Calculated properties

Li6TlIrO6 [R-3m] by DFT (r2SCAN) → mean electron effective mass 7.60 m_e
Na4K2I5Cl [C2/m] by DFT-PBEsol → mean electron effective mass 0.30 m_e